First-principles data

Calculations on BaSrAs6 in No. 8 with HSE06 + SOC yield a undoped conductivity over relaxation time (third, 300 K) of 0.40 ×10¹⁸ per Ω m s, a undoped conductivity over relaxation time (third, 600 K) of 1.7 ×10¹⁸ per Ω m s and a undoped conductivity over relaxation time (third, 900 K) of 3.5 ×10¹⁸ per Ω m s.
With r2SCAN+rVV10, we obtain for Tl2PbIn2I6 in C2/m a formation energy of -0.61 eV per atom.
Calculations on Y4Ga2S in C2/m with r2SCAN meta-GGA yield a states at the Fermi level per eV per atom of its element (Y 4d) of 0.64, a states at the Fermi level per eV per atom of its element (Ga 4s) of 0.011, a states at the Fermi level per eV per atom of its element (Ga 4p) of 0.19 and a states at the Fermi level per eV per atom of its element (S 3p) of 0.037.
With r2SCAN+rVV10, we obtain for Cs5Sb2Br12 in No. 12 a field gradient Vzz (Sb) of -1.25 ×10²¹ V/m², a field gradient's asymmetry (Sb) of 0.17, a quadrupole coupling size (Sb) of 16.4 MHz and a highest NQR line (Sb) of 4.89 MHz.